Calculated properties

Ti(NO3)4 (P21/c) | G₀W₀@r2SCAN, before the exciton | computed band gap by G0W0, before the exciton: 6.10 eV
GaGeO3 (P-31m) | G₀W₀@r2SCAN, before the exciton | computed band gap by G0W0, before the exciton: 4.76 eV